DFT results

## ScAlSi (Cmcm)
DFT (PBE) results
theoretical density: 3.19 g/cm3
energy above the convex hull of competing phases: 10 meV per atom
cohesion energy: 4.62 eV atom⁻¹
density of states at the Fermi level: 0.33 per eV per atom

## GaSiBr3 (P21/m)
r²SCAN+rVV10 results
theoretical density: 3.71 g/cm3
energy above the convex hull of competing phases: 53 meV per atom
cohesion energy: 3.13 eV atom⁻¹

## tetragonal Mn₂Sr₂AsF₅ (I4mm, #107)
r²SCAN+U results
theoretical density: 4.39 g/cm3

## Ta2O5 (Pmmn)
DFT (r2SCAN) results
theoretical density: 7.59 g/cm3
energy above the convex hull of competing phases: 14 meV per atom
cohesion energy: 7.38 eV atom⁻¹
observed: Ta2O5 (phase not stated): density = 8.2 g/cm³ (printed as specific gravity), cohesive energy = 7.16 eV per atom (atomization enthalpy at 298 K, from measured heats, thermochemical cycle)